First-principles data

| Crystal | Symmetry | Method | Conventional cell volume (5 atoms) [Å³] | Volume per atom [Å³] |
|---|---|---|---|---|
| BaSr3Ni | Pm-3m | r2SCAN meta-GGA | 226.3 | 45.26 |